Compound, Symmetry, Case, Functional, Remark, Result
CdZn3Te4, P-43m, "Li on Zn's site, in the growth that favours it most", r²SCAN+rVV10 with HSE06 band edges, -, formation energy in the 0 charge state with the Fermi level at the valence band maximum 0.85 eV; formation energy in the -1 charge state with the Fermi level at the valence band maximum 0.93 eV
AgGaTeS, Cc, Cr at the Ga position, "the study of a defect (r²SCAN+rVV10, against HSE06's band edges)", -, mid-gap defect formation energy in the most favourable chemical-potential limit 1.46 eV
HfTi2Ni4Sb4, I-42m, -, DFT (r2SCAN), signs depend on the cell's orientation, piezoelectric tensor component e14 -0.26 C/m²; piezoelectric tensor component e36 -0.23 C/m²
TeO3(11-20) grown on cubic CdS(110), -, -, r²SCAN+rVV10, -, ideal work of separation 1.34 J/m2; shortest distance across the interface 1.64 Å; interface dipole 1.29 eV
Y3Mg3AgZn2, P-62m, -, DFT (r2SCAN), -, volume 22.9 A^3/atom
Sr3CaPd8, R3m, -, DFT (r2SCAN), -, imaginary part of the interband dielectric function at 0.5 eV 26; imaginary part of the interband dielectric function at 0.75 eV 28; imaginary part of the interband dielectric function at 1 eV 31; imaginary part of the interband dielectric function at 1.25 eV 32; imaginary part of the interband dielectric function at 1.5 eV 29; imaginary part of the interband dielectric function at 2 eV 22
Na3CdBiO, Cmcm, -, r²SCAN+rVV10, -, heat of formation -0.82 eV per atom
RaPb3Se4, Cmmm, -, r²SCAN+rVV10, -, theoretical energy gap 1.10 eV
Ba4Ti3O10, Fmm2, -, DFT (r2SCAN), -, energy separation between the two highest valence bands 0.00 eV
AgZnScF6, P-31c, -, DFT (r2SCAN), -, K/G 3.46; vl 4.07 km/s; transverse elastic wave velocity vt 1.86 km/s; mean sound velocity vm 2.10 km/s; Debye temperature 257 K; κ_min 0.74 W m-1 K-1
CaYGa3O7, Cmm2, -, DFT (r2SCAN), -, refractive index na (E ∥ a) 1.857; refractive index nb (E ∥ b) 1.824; refractive index for light polarized along the c axis 1.853
C2H6Zn, P21/c, -, DFT (LDA), without LO-TO splitting, highest-frequency Γ mode without LO–TO splitting 3009 cm-1
CaLaY2In4, R-3m, -, DFT (r2SCAN), -, heat of formation -0.60 eV per atom
Cu2SiS3(010)/SrMg2As2(0001) interface, -, -, r²SCAN+rVV10 with HSE06 band edges, -, valence band offset (Cu2SiS3 relative to SrMg2As2) 0.09 eV; conduction band offset (Cu2SiS3 relative to SrMg2As2) 0.73 eV
Tl4La3PuS8, R-3m, -, hybrid DFT (HSE06), -, theoretical energy gap 2.52 eV
B2 LaAg, -, -, MS2, -, heat of formation -0.22 eV per atom